1. Be1 Mn3 Se4 (Cm): HSEsol unit-cell volume 363.8 Å³, number of formula units Z 2
2. TaF₅ (tantalum pentafluoride) (Cc): r2SCAN+rVV10 unit-cell volume (Z = 4) 315.4 Å³